- Zn2Pd6Ni (space group P42/mnm, tetragonal): r2SCAN meta-GGA energy above hull 13 meV/atom, cohesive energy 3.89 eV/atom, states at Fermi level 0.39 per eV per atom, unenhanced Sommerfeld coefficient 8.28 mJ/(mol K²), density 10.81 g/cm³
- Li4RhIrGa2 (space group P-4m2): r2SCAN meta-GGA energy above hull 0.0 meV/atom, cohesive energy 3.54 eV/atom, states at Fermi level 0.29 per eV per atom, unenhanced Sommerfeld coefficient 5.44 mJ/(mol K²), density 7.33 g/cm³, formation energy with spin-orbit coupling -0.463 eV/atom
- Sn6PdBa2 (space group P-3m1, trigonal): r2SCAN meta-GGA energy above hull 51 meV/atom, cohesive energy 3.64 eV/atom, states at Fermi level 0.36 per eV per atom, unenhanced Sommerfeld coefficient 7.74 mJ/(mol K²), density 6.91 g/cm³, formation energy with spin-orbit coupling -0.555 eV/atom
- ZrGeTe (space group P4/nmm): r2SCAN meta-GGA energy above hull 0.0 meV/atom, cohesive energy 4.84 eV/atom, states at Fermi level 0.22 per eV per atom, unenhanced Sommerfeld coefficient 1.53 mJ/(mol K²), density 6.76 g/cm³, formation energy with spin-orbit coupling -0.891 eV/atom [measured: density = 7.66 g/cm³ (tetragonal, X-ray density)]